Simulation summary

NpFe4P12 in Im-3
functional: r2SCAN shifted to the HSE06 gap
direct contribution to the absorption coefficient at 589 nm: 10 per μm
maximum theoretical PV efficiency for a 0.5-micrometer-thick absorber (direct absorption only): 17.5 %

Zn8Se7S in F-43m
functional: r2SCAN shifted to the HSE06 gap
direct contribution to the absorption coefficient at 589 nm: 0.00 per μm
maximum theoretical PV efficiency for a 0.5-micrometer-thick absorber (direct absorption only): 12.1 %